DFT results

| Formula | Space group | Theory | Result |
|---|---|---|---|
| ordered TlIn0.5Ga0.5I2 | P2/m | r2SCAN+rVV10 | size of the Ga NMR quadrupolar coupling C_Q 0.776 MHz; highest Ga NQR frequency 0.396 MHz |
| Cs3PtO4 | I4/mmm | DFT-r2SCAN | Cs 5p orbital occupancy per atom 5.9; centre of gravity of the occupied Cs 5p states with respect to the top of the valence band -7.85 eV; Pt 5d orbital occupancy per atom 7.4; centre of gravity of the occupied Pt 5d states with respect to the top of the valence band -4.40 eV; O 2p orbital occupancy per atom 5.0; centre of gravity of the occupied O 2p states with respect to the top of the valence band -2.29 eV |